First-principles data

Task: estimate the DFT-HSE06 result for Cs2SbF8 [C2/m].
Answer: size of the largest magnetic moment inside any fluorine atomic sphere 0.48 μ_B

Task: estimate the DFT-HSE06 result for NH4NiPO4·H2O [No. 31].
Answer: size of the largest magnetic moment inside any nickel atomic sphere 1.73 μ_B

Task: estimate the DFT-HSE06 result for monoclinic Na$_5$Nb$_2$F$_{13}$ (sodium niobium fluoride) [C2/m, monoclinic].
Answer: size of the largest magnetic moment inside any niobium atomic sphere 0.51 μ_B

Task: estimate the DFT-HSE06 result for MgCoPdO4 [Imma].
Answer: size of the largest magnetic moment inside any cobalt atomic sphere 2.62 μ_B and size of the largest magnetic moment inside any oxygen atomic sphere 0.11 μ_B

Q: What does DFT-HSE06 give for orthorhombic GaMo$_4$Se$_8$ (gallium molybdenum selenide) [Imm2, orthorhombic]?
A: The size of the largest magnetic moment inside any molybdenum atomic sphere is 0.23 μ_B.

Q: What does DFT-HSE06 give for CsAgCoCl4 [P21/m]?
A: The size of the largest magnetic moment inside any cobalt atomic sphere is 2.57 μ_B.

Q: What does DFT-HSE06 give for rhombohedral RbTl$_2$V$_3$F$_{12}$ (rubidium thallium vanadium fluoride) [R$\bar{3}$m, rhombohedral]?
A: The size of the largest magnetic moment inside any vanadium atomic sphere is 1.52 μ_B.

Task: estimate the DFT-HSE06 result for monoclinic K$_2$VBr$_5$ (potassium vanadium bromide) [C2, monoclinic].
Answer: size of the largest magnetic moment inside any vanadium atomic sphere 1.81 μ_B

Q: What does DFT-HSE06 give for cubic Sr$_4$Ti$_3$TaO$_{12}$ (strontium titanium tantalum oxide) [Im$\bar{3}$m, cubic]?
A: The size of the largest magnetic moment inside any titanium atomic sphere is 0.19 μ_B.

Q: What does DFT-HSE06 give for trigonal AgMgCrF$_6$ (silver magnesium chromium fluoride) [P$\bar{3}$1c, trigonal]?
A: The size of the largest magnetic moment inside any chromium atomic sphere is 2.44 μ_B.

Q: What does DFT-HSE06 give for trigonal PbNiMo$_2$O$_8$ (lead nickel molybdenum oxide) [P$\bar{3}$m1, trigonal]?
A: The size of the largest magnetic moment inside any nickel atomic sphere is 1.73 μ_B.

Task: estimate the DFT-HSE06 result for MnCrO3 [P-1].
Answer: size of the largest magnetic moment inside any manganese atomic sphere 3.29 μ_B and size of the largest magnetic moment inside any chromium atomic sphere 2.41 μ_B

Q: What does DFT-HSE06 give for triclinic Bi$_3$O$_{10}$As$_2$ [P$\bar{1}$, triclinic]?
A: The size of the largest magnetic moment inside any oxygen atomic sphere is 0.33 μ_B.

Q: What does DFT-HSE06 give for PbCoBr4 [Cmcm]?
A: The size of the largest magnetic moment inside any cobalt atomic sphere is 2.62 μ_B.

Q: What does DFT-HSE06 give for trigonal KTl$_3$Mn$_2$Cl$_9$ (potassium thallium manganese chloride) [P$\bar{3}$m1, trigonal]?
A: The size of the largest magnetic moment inside any manganese atomic sphere is 4.15 μ_B.

Task: estimate the DFT-HSE06 result for hexagonal Nb$_{10}$SrSiO$_{19}$ [P6$_3$, hexagonal].
Answer: size of the largest magnetic moment inside any niobium atomic sphere 0.27 μ_B

Task: estimate the DFT-HSE06 result for C10H10Cl4CuN2S [P-1].
Answer: size of the largest magnetic moment inside any copper atomic sphere 0.65 μ_B

Task: estimate the DFT-HSE06 result for huntite-type CeSc$_3$B$_4$O$_{12}$.
Answer: size of the largest magnetic moment inside any cerium atomic sphere 0.95 μ_B

Q: What does DFT-HSE06 give for monoclinic RbNaMnCl$_4$ (rubidium sodium manganese chloride) [P2$_1$/m, monoclinic]?
A: The size of the largest magnetic moment inside any manganese atomic sphere is 4.30 μ_B.

Task: estimate the DFT-HSE06 result for rhombohedral Ra$_4$YIr$_3$O$_{12}$ (radium yttrium iridium oxide) [R$\bar{3}$m, rhombohedral].
Answer: size of the largest magnetic moment inside any iridium atomic sphere 0.65 μ_B and size of the largest magnetic moment inside any oxygen atomic sphere 0.13 μ_B

Q: What does DFT-HSE06 give for monoclinic Na$_2$WMoO$_6$ (sodium tungsten molybdenum oxide) [P2$_1$/c, monoclinic]?
A: The size of the largest magnetic moment inside any molybdenum atomic sphere is 0.98 μ_B.

Q: What does DFT-HSE06 give for orthorhombic CrUO$_4$ (chromium uranium oxide) [Pbcn, orthorhombic]?
A: The size of the largest magnetic moment inside any chromium atomic sphere is 2.43 μ_B and the size of the largest magnetic moment inside any uranium atomic sphere is 0.94 μ_B.
In the lab, CrUO4 (Pbcn) shows an ordered moment of 2.4 μB (for Cr).

Q: What does DFT-HSE06 give for monoclinic KPb$_2$CrBr$_8$ (potassium lead chromium bromide) [P2/m, monoclinic]?
A: The size of the largest magnetic moment inside any chromium atomic sphere is 2.94 μ_B.

Task: estimate the DFT-HSE06 result for orthorhombic PrYbSe$_3$ (praseodymium ytterbium selenide) [Cmcm, orthorhombic] (remark: 4f moments left out).
Answer: size of the largest magnetic moment inside any ytterbium atomic sphere 0.95 μ_B